Computed values

Compound, Symmetry, System, Method, Result
MgCd3Te4, No. 215, "(100)-oriented surface, terminated by half a layer of Cd, with 2 Te beneath", r2SCAN+rVV10, outward shift δz of outer Cd atoms with respect to mid-slab -1.52 angstrom
CaReO4Cl·2H2O, Cmcm, "(110) surface, ending in O over Cl", r2SCAN, outward shift δz of outer O atoms with respect to mid-slab 0.05 angstrom
BaSr2AlO4F, I4/mcm, "(112) surface, ending in half a plane of Ba2Sr2O2 over 2 O", r2SCAN, outward shift δz of outer O atoms with respect to mid-slab -0.17 angstrom; outward shift δz of outer Sr atoms with respect to mid-slab -0.18 angstrom; outward shift δz of outer Ba atoms with respect to mid-slab -0.26 angstrom
brannerite-type ZnV2O6, C2/m, "(201) surface, ending in O over O", r2SCAN, outward shift δz of outer O atoms with respect to mid-slab 0.15 angstrom
C15b MgCu4Sn, -, "(110)-oriented surface, terminated by half a layer of Cu, with MgCu2Sn beneath", r2SCAN, outward shift δz of outer Cu atoms with respect to mid-slab -0.29 angstrom
Sc3SbSe2, C2/c, "(10-1) surface, ending in Sc3SbSe2 over Sc3SbSe2", r2SCAN, outward shift δz of outer Sc atoms with respect to mid-slab -0.24 angstrom; outward shift δz of outer Se atoms with respect to mid-slab 0.07 angstrom; outward shift δz of outer Sb atoms with respect to mid-slab 0.41 angstrom
LaAg2, No. 74, "(001)-oriented surface, La-terminated, with 2 Ag beneath", r2SCAN, outward shift δz of outer La atoms with respect to mid-slab -0.45 angstrom
W2B, No. 140, "(001)-oriented surface, terminated by half a layer of B, with 2 W beneath", r2SCAN, outward shift δz of outer B atoms with respect to mid-slab -0.47 angstrom